Calculated properties

Cs4ZrTe4 (P42/nmc) | r2SCAN+rVV10 | barycentre of the filled part of the Te 5p band referenced to the valence band edge Ev: -0.90 eV
Cs2LiSnBr5 (Cmc21) | r2SCAN+rVV10 | barycentre of the filled part of the Br 4p band referenced to the valence band edge Ev: -1.82 eV